Calculated properties

| Formula | Symmetry | Theory | Result |
|---|---|---|---|
| Ba-Mg-Pd-Zn compound BaMgPdZn | R3m, #160 | DFT-r2SCAN | energy above the hull (EAH) 25 meV per atom; cohesive energy (E_coh) 2.77 eV/atom; D(E_F) 0.61 per eV per atom; bare Sommerfeld coefficient 5.76 mJ/(mol K²); density ρ 5.22 g/cc |
| Zr-Co-Sn compound Zr₁₂Co₆Sn | Im3̄, #204 | DFT-r2SCAN | energy above the hull (EAH) 110 meV per atom; cohesive energy (E_coh) 5.44 eV/atom; D(E_F) 1.11 per eV per atom; bare Sommerfeld coefficient 49.6 mJ/(mol K²); density ρ 7.11 g/cc; ΔE_f with SOC -0.181 eV/atom |